1. orthorhombic Ti2TaAl3 (No. 47): GGA-PBEsol unit cell volume (6 atoms) 95.54 Å³
2. orthorhombic Zn5STe4 (No. 44): r²SCAN unit cell volume 531.4 Å³, number of formula units Z 2
3. tetragonal Sr4PBiSe (No. 107): PBE0 unit cell volume 522.3 Å³, number of atoms in the cell 14
4. hexagonal Y2ZnAs2Se (No. 186): r2SCAN+rVV10 unit cell volume (12 atoms) 287.8 Å³
5. cubic Pb2ZrTiO6 (No. 225): MACE-MPA-0 (machine-learned potential) unit cell volume 546.0 Å³, number of atoms in the cell 40
6. tetragonal Sr2NiWO6 (No. 87): r2SCAN+U+rVV10 unit cell volume (20 atoms) 243.4 Å³
7. trigonal CdZnSe2 (No. 156): GGA-PBEsol unit cell volume (8 atoms) 202.3 Å³, volume per atom 25.29 Å³
8. orthorhombic Li3Ge (No. 71): r²SCAN unit cell volume (Z = 2) 117.6 Å³